Simulation summary

Calculations on BaC8 (space group P6/mmm, hexagonal) with DFT (r2SCAN) yield a Ba-5d N(E_F) per eV per Ba atom of 0.43 and a C-2p N(E_F) per eV per C atom of 0.15.

With DFT (r2SCAN), we obtain for La6ScZn5 (space group Cmmm, orthorhombic) a La-5d N(E_F) per eV per La atom of 1.20, a La-4f N(E_F) per eV per La atom of 0.12, a Sc-3d N(E_F) per eV per Sc atom of 0.91 and a Zn-3d N(E_F) per eV per Zn atom of 0.017.